First-principles data

[AM05] zinc-blende manganese mononitride: volume of the conventional unit cell (Z = 4) = 74.74 Å³
[r²SCAN+rVV10] Ca5Ga2As6 (Pbam): conventional cell volume = 612.0 Å³, number of atoms in the cell = 26
[r²SCAN+rVV10+SOC] HgPb₃Se₄ (P4̄3m): unit cell volume = 291.4 Å³, number of formula units Z = 1
[PET-OMat-S (machine-learned potential)] Ti₂NiH₂ (I4/mmm): unit cell volume (10 atoms) = 97.33 Å³
[MACE-MPA-0 (machine-learned potential)] K2S (Fm-3m): conventional cell volume = 419.0 Å³, number of atoms in the cell = 12
[PBEsol] Ti₂V₂CN (I4̄m2): volume of the conventional unit cell (12 atoms) = 140.7 Å³, volume per atom = 11.72 Å³
[r²SCAN+U] Tl-1212 TlSr₂YCu₂O₇: volume of the unit cell = 173.0 Å³, number of atoms in the cell = 13
[MACE-MPA-0 (machine-learned potential)] Co3Ni4Al4 (P3m1): cell volume V (Z = 1) = 133.6 Å³
[r2SCAN] Rb₅ZnGeBr₃ (P4̄m2): cell volume V (Z = 4) = 1665 Å³
[PBE] Au₄InSi (C2): volume of the unit cell (12 atoms) = 237.1 Å³, volume per atom = 19.76 Å³
[r2SCAN] Mg2CdV2O8 (Cmce): cell volume = 612.6 Å³, number of atoms in the cell = 52
[r2SCAN] Rb₃AuC₄N₄ (R3c): unit cell volume (hexagonal axes, 72 atoms) = 1601 Å³, volume per atom = 22.24 Å³
[MACE-MPA-0 (machine-learned potential)] discandium carbide (Sc₂C) (P6₃mc): cell volume V = 106.5 Å³, number of atoms in the cell = 6
[PBE] Al2TeO6 (P42/mnm): cell volume = 179.2 Å³, number of atoms in the cell = 18
[LDA] CdZnTe₂ (P4̄m2): unit cell volume = 120.1 Å³, number of formula units Z = 1
[r²SCAN+rVV10] thallium(I) arsenate (Tl₃AsO₄) (Imm2): cell volume (16 atoms) = 301.3 Å³